Computed values

| Compound | Symmetry | Case | Functional | Remark | Result | measured |
|---|---|---|---|---|---|---|
| ZrSe3 | Cmcm | electrons | HSE06+SOC | - | Seebeck coefficient at 600 K (doping 1e+18 per cm³) -623 μV/K; Seebeck coefficient at 600 K (doping 1e+19 per cm³) -426 μV/K; Seebeck coefficient at 600 K (doping 1e+20 per cm³) -232 μV/K; Seebeck coefficient at 600 K (doping 1e+21 per cm³) -84 μV/K | - |
| CsMgBeCl5 (cesium magnesium beryllium chloride) | P1, triclinic | - | HSE | - | formation energy -1.9 eV per atom | - |
| Hf2Ni9Te (hafnium nickel telluride) | P4/mmm, tetragonal | - | r²SCAN | - | mean Bader basin volume (Hf) 11.9 Å³; mean Bader basin volume (Ni) 12.2 Å³; mean Bader basin volume (Te) 18.2 Å³ | - |
| hollandite TiO2 | - | - | r2SCAN+U | - | shear modulus 42 GPa; Young's modulus 113 GPa | TiO2 (phase not stated): Young's modulus = 283 GPa (298 K, isotropic average from single-crystal elastic constants); TiO2 (rutile, P42/mnm): shear modulus = 115 GPa |
| amorphous Ni64Zr19Ti17 | - | - | r²SCAN | a learned potential made the glass; some cells are partly ordered | Kubo-Greenwood resistivity at 300 K 170 μΩ cm | - |
| Mg4Ge3Se5Te2 | R3m, rhombohedral | biaxially strained by -1% in the (0001) plane | r²SCAN | - | hole mass (harmonic mean over directions) 0.734 m_e; energy relative to the unstrained cell 1.797 meV/atom; mean in-plane stress, positive in tension -1.230 GPa | - |
| Li2MnRhO6 (lithium manganese rhodium oxide) | C2, monoclinic | - | r²SCAN | - | volume 10 Å³ per atom | - |
| tetragonal Ba4Sb2O(001)/rhombohedral RbSmSe2(0001) interface | - | - | r2SCAN+rVV10 | - | work of separation 0.214 J/m²; shortest distance across 3.58 Å; interface dipole 0.824 eV | - |
| LaGa3(BO3)4 | R32 | at 600 K | r²SCAN | - | frequency below which heat is carried (50%) 84 cm-1; frequency below which heat is carried (90%) 255 cm-1 | - |
| Bi3O5 (bismuth oxide) | P-1, triclinic | n-type conduction | r2SCAN+SOC | - | Seebeck coefficient at 300 K (doping 1e+18 per cm³) -649 μV/K; Seebeck coefficient at 300 K (doping 1e+19 per cm³) -452 μV/K; Seebeck coefficient at 300 K (doping 1e+20 per cm³) -260 μV/K; Seebeck coefficient at 300 K (doping 1e+21 per cm³) -96 μV/K | - |
| CaPdIrO6 (calcium palladium iridium oxide) | P-31c, trigonal | - | r²SCAN | - | elastic constant (C11) 226 GPa; elastic constant (C12) 114 GPa; elastic constant (C13) 73.4 GPa; elastic constant (C33) 107 GPa; elastic constant (C44) 48.2 GPa; elastic constant (C15) 9.1 GPa | - |
| Cr4AlSi | P4/mmm | - | r²SCAN | - | magnetisation 0.12 T; spin polarisation at Fermi level 41 % | - |
| Gd3O4Cl | Cmcm, orthorhombic | - | r2SCAN shifted to the HSE06 gap | - | refractive index at long wavelengths 1.92; electronic permittivity 3.67; refractive index at 589 nm 1.95; birefringence at long wavelengths 0.013; birefringence at 589 nm 0.015; Abbe number 42 | - |
| MgMn4O8 (magnesium manganese oxide) | R-3m, rhombohedral | - | HSE | - | theoretical band gap 2.2 eV | - |
| Zr2Sn intermetallic | Pnma, orthorhombic | (0 0 1) facet, 13.7 Å thick film | HSE | - | theoretical band gap 0.0 eV | - |
| Y3PdIn2Al3 intermetallic | P-62m, hexagonal | - | GGA-PBEsol | - | bulk modulus 86 GPa | - |
| SnHg3Se4 | I4/mmm | - | r²SCAN | - | density 8.845 g/cm³; mean distance to the nearest neighbour 2.884 Å; lattice constant a 5.785 Å; lattice constant c 11.63 Å; mean distance from the Hg site to its 6 nearest neighbours 2.902 Å | - |
| NaAgLiSb (sodium silver lithium antimonide) | P6_3mc, hexagonal | +1% biaxial strain in (0001), no Poisson relaxation | r²SCAN | doubtful: the gap is so narrow that the bands may be crossed or inverted | theoretical smallest direct gap 0.107 eV | - |
| Y3AgSn3 intermetallic | C2/m, monoclinic | - | r²SCAN | - | field gradient Vzz (Ag) 4.14 ×10²¹ V/m²; field gradient's asymmetry (Ag) 0.24 | - |
| hexagonal MoC(11-20)/rhombohedral AlF3(01-12) interface, fit 2 | - | - | r2SCAN+rVV10 with HSE06 band edges | this method failed a lab check: a barrier's change between two metals on one substrate | electron barrier 2.64 eV; hole barrier 8.10 eV | - |
| G-phase Ta6Co16Si7 | - | - | r²SCAN | - | bulk modulus 244 GPa | - |
| TiPtAl intermetallic | P-62c, hexagonal | - | r²SCAN | - | unscreened plasma energy of free electrons 1.46 eV; least unscreened plasma energy over polarisations 1.06 eV; lowest plasmon 15.92 eV; plasmonic quality −ε1/ε2 at 633 nm 0.04; sunlight absorbed by an opaque piece 42 %; daylight through a 10 nm film 20 % | - |
| Cd2SnSe4 (cadmium tin selenide) | I-4, tetragonal | (1 0 1) facet | r2SCAN+rVV10 | - | surface energy 0.6 J/m² | - |
| SrRh2Ga2 | Fddd | - | r²SCAN | - | colour CIELAB (L*) 77; colour CIELAB (a*) 0.00; colour CIELAB (b*) 2; colour CIELAB (C*) 2 | - |